PBEsol gives cubic GePb (space group F-43m) a unit-cell volume (8 atoms) of 251.3 Å³ and a volume per atom of 31.41 Å³.